First-principles data

Formula  Space group  Functional  Result
La$_{4}$InSbS$_{9}$  P4$_{1}$2$_{1}$2  BLYP  cell volume (Z = 8) 3325 Å³; volume per atom 27.71 Å³
SnSi$_{11}$  P1  GFN1-xTB (tight binding)  conventional cell volume 271.5 Å³; number of formula units Z 1; volume per atom 22.62 Å³
LaNi$_{2}$As$_{2}$  I4/mmm  r2SCAN  unit cell volume (Z = 2) 173.1 Å³
SiGeN4  P21/c  HSE06  cell volume (12 atoms) 93.29 Å³
TaW2N5  Pc  r2SCAN  unit cell volume (64 atoms) 774.4 Å³; volume per atom 12.10 Å³
In$_{2}$AsSb  P$\bar{4}$m2  MACE-MPA-0 (machine-learned potential)  unit cell volume 131.8 Å³; number of formula units Z 1; volume per atom 32.95 Å³
PdAl  R$\bar{3}$m  r2SCAN  unit cell volume (hexagonal axes, 6 atoms) 85.28 Å³
Cu$_{8}$P$_{2}$S$_{5}$  Cm  r2SCAN  unit cell volume (Z = 2) 475.8 Å³
Rb$_{2}$Y$_{2}$SnS$_{6}$  C2/m  r2SCAN+rVV10  unit cell volume 621.3 Å³; number of atoms in the cell 22
Ti4P5  I4/m  MS-B86bl  unit cell volume (18 atoms) 302.0 Å³
Zr3Se  Cmcm  MACE-MPA-0 (machine-learned potential)  volume of the unit cell 330.9 Å³; number of atoms in the cell 16
NbRe$_{2}$  P$\bar{3}$m1  revPBE  cell volume 48.84 Å³; number of atoms in the cell 3; volume per atom 16.28 Å³
cubic perovskite LiSrF$_{3}$  -  r2SCAN  unit cell volume (Z = 1) 55.50 Å³
La$_{3}$Ga$_{2}$  I4/mmm  WC  volume of the conventional unit cell 274.9 Å³; number of atoms in the cell 10
delafossite LaCuO$_{2}$  R$\bar{3}$m  r2SCAN  unit cell volume (hexagonal axes, Z = 3) 217.1 Å³
La$_{5}$Ni$_{2}$Al$_{3}$  Cmcm  r2SCAN  unit-cell volume 1027 Å³; number of atoms in the cell 40